According to PBEsol+U, Cd4Mn2S3Se3 (space group P3m1) (remark: another spin order may be lower) has a total spin moment of 10.00 μB/formula unit.
At the r2SCAN+U level, Ag2CuHgF6 (space group P21/c) shows a magnetic moment per formula unit of 1.0 μB.
At the r2SCAN+rVV10 level, MnSc2Se4 (space group Fd-3m) shows a magnetic moment per formula unit of 0.00 μB.
At the PBE+U level, Ag7VO6 (space group R3) shows a total magnetic moment per formula unit of 0.00 μB.
According to r2SCAN, tristrontium tungstate (Sr3WO6) (space group P21/c) has a magnetic moment of 0.00 μB/formula unit.
At the r2SCAN level, Ba3HfO5 (space group P4/nmm) shows a net magnetic moment of 0.00 μB per formula unit.
At the r2SCAN+rVV10 level, TlBe2F5 (space group R3) shows a net moment per formula unit of 0.00 μB.
At the r2SCANh level, LiSi2As3 (space group Cmc21) shows a net moment of 0.00 μB/formula unit.
According to PBEsol, C15 NbCo2 has a magnetic moment of 0.00 μB/formula unit.
According to r2SCAN, GdRh3 (space group R-3m) has a net moment per formula unit of 6.9 μB.
According to PBEsol, LiAgGe (space group P63/mmc) has a magnetic moment of 0.00 μB per formula unit.
According to r2SCAN, KNaLaNbO5 (space group P4/nmm) has a magnetic moment of 0.00 μB per formula unit.
At the r2SCAN+U level, Cs2PbFeI5F (space group Cm) shows a magnetic moment per formula unit of 0.00 μB.
At the N12 level, Cr6MnCoSn4 (space group I4mm) (remark: doubtful) shows a total magnetic moment of 0.31 μB per formula unit.
At the r2SCAN level, ReMnAl2 (space group P4mm) shows a net magnetic moment of 0.00 μB per formula unit.
At the r2SCAN level, Na3VO4 (space group I-42m) shows a total magnetic moment per formula unit of 0.00 μB.
At the TASK level, TaMnIrRh (space group Pmmm) (remark: another spin order may be lower) shows a magnetic moment per formula unit of 3.58 μB.
According to r2SCAN, ZnMnO2 (space group I-42d) has a net magnetic moment of 0.00 μB/formula unit.
At the r2SCAN level, Sr3Sc2O5I2 (space group Cmcm) shows a net moment per formula unit of 0.00 μB.
According to HSE06, TiVNb2O8 (space group Immm) (remark: another spin order may be lower) has a magnetic moment of 3.0 μB per formula unit.
At the r2SCAN level, BaRh2Cu (space group R3m) shows a magnetic moment of 0.00 μB/formula unit.
At the r2SCAN+rVV10 level, Ag2TiNbS4 (space group P3) shows a magnetic moment per formula unit of 0.00 μB.
At the r2SCAN+rVV10 level, cubic Laves phase LuAl2 (space group Fd-3m) shows a total magnetic moment per formula unit of 0.00 μB.
According to r2SCAN, ScRu3Al2 (space group P-3m1) has a net moment of 0.00 μB/formula unit.